LDA predicts that Ca₂FeO₃ (Immm) has a computed band gap of 0.00 eV. r²SCAN+rVV10 with HSE06 band edges gives a Cl self-interstitial in AlCl₆I (P2₁) (remark: From another starting structure this defect rearranged the whole cell, so a lower form exists, its energies are upper limits, and its levels may be wrong) a unpaired electrons (charge +1) of 0.00, a unpaired electrons (charge 0) of 1 and a unpaired electrons (charge -1) of 0.00. r²SCAN+rVV10 predicts that Cs₂MnSnTe₄ (Fddd) has a vibrational free energy (50 K) of 14 meV/atom, a vibrational free energy (100 K) of 3 meV/atom, a vibrational free energy (200 K) of -33 meV/atom, a vibrational free energy (298 K) of -81 meV/atom, a vibrational free energy (600 K) of -273 meV/atom and a vibrational free energy (1000 K) of -587 meV/atom. r²SCAN + SOC predicts that Cu₂O₂ScSe₂Y (P4mm) (remark: The undoped crystal's own electrons and holes change the coefficient by 10 μV/K or more up to 10¹⁸ per cm³ at 900 K, and the second set's often at heavier doping and lower temperature too. Those values hang on the gap, and on giving electrons and holes the same relaxation time. r2SCAN usually makes a gap too narrow. HSE06 gives these bands a gap of 2.10 eV) has a undoped Seebeck coefficient (900 K) of 26 μV/K. Slack's formula on r²SCAN's elastic constants gives NbO₆Sr₂Y (P2₁/c) a lattice thermal conductivity at 300 K by Slack's formula of 8.3 W/(m K). SG4 gives Co₂La₉Sn₃ (P3̄m1) a density of states within about 0.4 eV of the Fermi level of 0.847 states/eV per atom. r2SCAN gives NOPa (F4̄3m) an energy of formation of -3.01 eV/atom. r2SCAN predicts that Mg14CdZnO16 (P4/mmm) has a static permittivity of 11.7. r2SCAN predicts that Bi₂SiTa₃ (Cm) has a volume of 23.5 Å³/atom. r2SCAN predicts that CoFe₆NiPt₂ (P4mm) has a net moment of 2.08 μB/atom. r2SCAN gives B₄Co₄LaSc (P4/mmm) a field gradient Vzz (La) of -25.7 ×10²¹ V/m², a field gradient's asymmetry (La) of 0.00, a quadrupole coupling size (La) of 128 MHz, a highest NQR line (La) of 27.4 MHz, a field gradient Vzz (Sc) of -4.71 ×10²¹ V/m² and a field gradient's asymmetry (Sc) of 0.00. r²SCAN with HSE06 band edges predicts that GaN(0001) covered by TiPt₃ (remark: this method failed its lab check) has an electron barrier of 0.71 eV and a hole barrier of 2.45 eV.